Q: What does PET-OMAD-S+D3(BJ) (machine-learned potential) give for ZnLi2Br2Cl2 (space group Cmm2)?
A: The volume of the conventional unit cell is 319.8 Å³, the number of formula units Z is 2 and the volume per atom is 22.84 Å³.

Task: estimate the r²SCAN result for Sc2RuCo intermetallic (space group Fm-3m).
Answer: cell volume V 251.2 Å³ and number of atoms in the cell 16